Calculated properties

Within r2SCAN, Co8RhSe8 [Fm-3m] is found to have a ΔE_hull of 68 meV per atom, an E_coh of 3.98 eV per atom, a DOS at the Fermi level of 0.45 per eV per atom, a Sommerfeld parameter γ from the bare DOS at E_F of 17.9 mJ/(mol K²) and a density of 6.94 g/cm^3.

Ti8VBi2 [C2/m] was studied in r2SCAN, where its ΔE_hull equals 78 meV per atom, its E_coh equals 4.31 eV per atom, its DOS at the Fermi level equals 0.62 per eV per atom, its Sommerfeld parameter γ from the bare DOS at E_F equals 16.1 mJ/(mol K²), its density equals 7.00 g/cm^3 and its ΔE_f with SOC equals -0.038 eV per atom.